Simulation summary

Compound & Space group & Theory & Remark & Magnetic moment per formula unit [μB] \\
\hline
MnLi2KF6 & No. 2 & r2SCAN+U & the magnetic order is undecided & 4.0 \\
ZnSiO2 & P-3 & DFT (r2SCAN) & - & 0.00 \\
Th5BBi3 & No. 193 & r2SCAN+rVV10 & - & 0.00 \\
MgAg2SiSeS3 & No. 8 & DFT (r2SCAN) & - & 0.00 \\
CuSiO3 & R3c & r2SCAN+SOC & another spin order may be lower & 1.00 \\
CrP2O7 & P21 & DFT (r2SCAN) & - & 2.0 \\
Re3Hf2N2 & No. 139 & DFT (r2SCAN) & - & 0.00 \\
WNb2Zr3C6 & No. 12 & DFT (r2SCAN) & - & 0.00 \\
perovskite BiSrO3 & - & r2SCAN+D3 & - & 0.00 \\
Sn2AuNi9 & No. 123 & PBEsol+SOC & another spin order may be lower & 1.67 \\
TaAlHg2O6 & No. 148 & r2SCAN+rVV10 & - & 0.00 \\
SnHf6Pt7S28 & No. 148 & r2SCAN+rVV10 & - & 0.00 \\
Pt3Nb & No. 139 & DFT (PBE) & - & 0.00 \\
InPdLi2 & No. 216 & DFT-LDA & - & 0.00 \\
V2NbO6 & No. 7 & r2SCAN+U & - & 3.00 \\
K2Fe21C6 & Fm-3m & DFT (PBE) & another spin order may be lower & 43.64 \\